CuCrTeO6 in P42nm, No. 102 by HSE06 hybrid DFT -> high-frequency dielectric constant 7.26, RI 2.69, birefringence δ 0.226, R (below Eg) 0.210, αe 15.0 Å³ per formula unit
MgIn2SnO6 in R3 by r2SCAN meta-GGA -> high-frequency dielectric constant 4.02, ionic permittivity 7.17, RI 2.00, birefringence δ 0.050, R (below Eg) 0.112, αe 14.3 Å³ per formula unit